PBEsol+DMFT predicts that orthorhombic FeY$_{2}$C (space group No. 71) ((001) biaxial strain, ε = +0.5%) has a largest paramagnetic-state d-shell local moment at long times of 0.701 μB, a maximum short-time (τ = 0) d-shell moment of 1.891 μB and a ratio of the quasiparticle effective mass to the band mass of 1.664. r²SCAN gives monoclinic AgNa$_{5}$Ge$_{2}$S$_{7}$ (space group No. 15) an elastic stiffness constant C$_{11}$ of 40.7 GPa, an elastic stiffness constant C$_{12}$ of 19.3 GPa, an elastic stiffness constant C$_{13}$ of 21.7 GPa, an elastic stiffness constant C$_{22}$ of 57.7 GPa, an elastic stiffness constant C$_{23}$ of 21.9 GPa and an elastic stiffness constant C$_{33}$ of 49.1 GPa. r²SCAN gives orthorhombic Sn$_{7}$Pd$_{2}$Ba$_{3}$ (space group No. 65) a Bader volume averaged over Ba sites of 27.2 Å3, a Bader volume averaged over Pd sites of 24.5 Å3 and a Bader volume averaged over Sn sites of 30.9 Å3. r²SCAN+rVV10 gives triclinic Sn$_{2}$NpNaCl$_{8}$ (space group No. 2) a Sn–Cl nearest-neighbor distance of 2.57 angstrom, a Np–Cl nearest-neighbor distance of 2.74 angstrom and a Na–Cl nearest-neighbor distance of 2.77 angstrom. B3LYP gives orthorhombic Ba$_{2}$SiO$_{4}$ (space group No. 62) (geometry optimized with r2SCAN) a theoretical electronic band gap of 6.84 eV. HSE06+SOC predicts that holes in AsP3 (space group Cm) has a S at carrier concentration 1e+18 cm⁻³ and T = 600 K of 348 μV/K, a S at carrier concentration 1e+19 cm⁻³ and T = 600 K of 383 μV/K, a S at carrier concentration 1e+20 cm⁻³ and T = 600 K of 193 μV/K and a S at carrier concentration 1e+21 cm⁻³ and T = 600 K of 48 μV/K. r²SCAN predicts that tetragonal GaPt$_{5}$As (space group No. 123) has a Pt–As nearest-neighbor distance of 2.53 angstrom, a Pt–Ga nearest-neighbor distance of 2.77 angstrom and a first-neighbor distance r(Pt–Pt) of 2.77 angstrom. HSE predicts that InScCu2O2Te2 (space group P4mm) (at 15 GPa) has a theoretical electronic band gap of 0.00 eV.